{"compound": "Heusler Co2MnSi", "space_group": "Fm-3m", "system": "(110) surface", "method": "r²SCAN", "r²SCAN ΔE_ads(O) [eV]": -0.87, "r²SCAN ΔE_ads(C) [eV]": 1.75, "r2SCAN adsorption energy of C relative to that of O [eV]": 2.619}
{"compound": "IrO2 (iridium oxide)", "space_group": "#205", "system": "(111) slab, slab: large", "method": "r²SCAN", "r²SCAN ΔE_ads(O) [eV]": 1.79}